First-principles data

With r2SCAN+U, we obtain for ilmenite-type NiMnO3 [R-3] (300 K) a frequency ω at which the normalized cumulative κ_L reaches 50% of 91 cm-1 and a frequency ω at which the normalized cumulative κ_L reaches 90% of 190 cm-1.

With r2SCAN, we obtain for RbSmP4O12 [C2/c] (at 300 K) a frequency ω at which the normalized cumulative κ_L reaches 50% of 52 cm-1 and a frequency ω at which the normalized cumulative κ_L reaches 90% of 331 cm-1.

Calculations on CoCrSe2 [Pmm2] (600 K) with r2SCAN+rVV10 yield a frequency ω at which the normalized cumulative κ_L reaches 50% of 44 cm-1 and a frequency ω at which the normalized cumulative κ_L reaches 90% of 100 cm-1.

With r2SCAN, we obtain for FeGa [R-3m] (at 300 K) a frequency ω at which the normalized cumulative κ_L reaches 50% of 51 cm-1 and a frequency ω at which the normalized cumulative κ_L reaches 90% of 146 cm-1.

With r2SCAN, we obtain for SrMg(SO4)2 [R-3] (300 K) a frequency ω at which the normalized cumulative κ_L reaches 50% of 71 cm-1 and a frequency ω at which the normalized cumulative κ_L reaches 90% of 221 cm-1.

With r2SCAN, we obtain for Mg2MnSc2S6 [C2/m] (at 300 K) a frequency ω at which the normalized cumulative κ_L reaches 50% of 59 cm-1 and a frequency ω at which the normalized cumulative κ_L reaches 90% of 251 cm-1.

With r2SCAN+U, we obtain for NaLaCoWO6 [P21] (600 K) a frequency ω at which the normalized cumulative κ_L reaches 50% of 53 cm-1 and a frequency ω at which the normalized cumulative κ_L reaches 90% of 290 cm-1.

Calculations on Li3NbO4 [P2/c] (300 K) with r2SCAN yield a frequency ω at which the normalized cumulative κ_L reaches 50% of 71 cm-1 and a frequency ω at which the normalized cumulative κ_L reaches 90% of 309 cm-1.